| formula | symmetry | theory | result |
|---|---|---|---|
| Bi3GeSe6 | Cmc21 | r2SCAN+rVV10 | conventional cell volume (Z = 4) 1132 Å³ |
| CoIrBaB2 | I-4m2, No. 119 | BEEF-vdW | conventional cell volume (10 atoms) 166.7 Å³; volume per atom 16.67 Å³ |